Computed values

We ran hybrid DFT (HSE06) on S on the Sn site in orthorhombic zirconium tin sulfide ZrSnS$_{3}$ (Pnma) (remark: further charges may be stable) and found that its (+2/0) CTL above the VBM is 0.42 eV and its (+2/0) CTL below the CBM is 1.11 eV.